Ca2SbBr [R-3m] by mBEEF → unit-cell volume (hexagonal axes, Z = 3) 398.1 Å³
cubic Cm3CdO4 [Pm-3m, no. 221] by r2SCAN (remark: not the ground state) → cell volume V 123.6 Å³, number of atoms in the cell 8, volume per atom 15.45 Å³
cubic YPd3Se4 [Pm-3n, no. 223] by r2SCAN+rVV10 → unit-cell volume 337.4 Å³, number of atoms in the cell 16
hexagonal V5As3 [P6_3/mcm, no. 193] by r2SCAN → cell volume (16 atoms) 228.2 Å³, volume per atom 14.26 Å³
BaRh2P2 [I4/mmm] by PET-MAD-S 1.6 (machine-learned potential) → cell volume 199.9 Å³, number of formula units Z 2
rhombohedral La3Cd2Al7 [R-3m, no. 166] by r2SCAN → unit cell volume (hexagonal axes) 789.8 Å³, number of atoms in the cell 36
NaCuAlS3 [Imm2] by PBE+D4 → unit cell volume (12 atoms) 212.1 Å³
orthorhombic Cs3Cu2Br5 [Pnma, no. 62] by r2SCAN+rVV10 → conventional cell volume 1384 Å³, number of formula units Z 4
cubic Mn3Pt [Pm-3m, no. 221] by MACE-MPA-0 (machine-learned potential) (remark: not the ground state) → unit cell volume 53.91 Å³, number of formula units Z 1
chalcopyrite ZnSiAs2 by HSE06+D3 → unit-cell volume 332.8 Å³, number of formula units Z 4, volume per atom 20.80 Å³
Sc4NiRh2Ag [R-3m] by r2SCAN → volume of the conventional unit cell (hexagonal axes, Z = 3) 411.6 Å³, volume per atom 17.15 Å³
trigonal LiHf2N3 [P-3m1, no. 164] by r2SCAN → volume of the conventional unit cell 68.67 Å³, number of atoms in the cell 6
FeAsO4 [Pc] by PBE → conventional cell volume (Z = 2) 223.0 Å³
Ag4Sn [R-3m] by BEEF-vdW → conventional cell volume (hexagonal axes, 15 atoms) 306.5 Å³
monoclinic Na6BiSbO8 [P2, no. 3] by MACE-MPA-0 (machine-learned potential) → volume of the conventional unit cell (Z = 1) 211.2 Å³, volume per atom 13.20 Å³
tetragonal TaNbC2 [I4_1/amd, no. 141] by r2SCAN+SOC → unit cell volume 178.8 Å³, number of formula units Z 4
TaNbWMo [P4/nmm] by r2SCAN → cell volume 133.8 Å³, number of formula units Z 2
CaO by r2SCAN+D3(BJ) → unit cell volume (8 atoms) 108.8 Å³
GeVCSn [P3m1] by PET-OMat-S (machine-learned potential) → unit cell volume 74.47 Å³, number of atoms in the cell 4, volume per atom 18.62 Å³
orthorhombic CaThBi4 [Cmcm, no. 63] by r2SCAN+rVV10 → unit cell volume (Z = 4) 745.7 Å³, volume per atom 31.07 Å³
rhombohedral MgCdZn3Te5 [R3m, no. 160] by r2SCAN → unit cell volume (hexagonal axes) 926.3 Å³, number of formula units Z 3
AlSBr [P21/m] by r2SCAN+D3(BJ) → unit cell volume (Z = 2) 158.6 Å³
orthorhombic IrGaAl2 [Cmcm, no. 63] by r2SCAN → unit cell volume (16 atoms) 243.4 Å³
triclinic In5SnSb2AsTe [P1, no. 1] by MACE-MPA-0 (machine-learned potential) → volume of the conventional unit cell (10 atoms) 351.3 Å³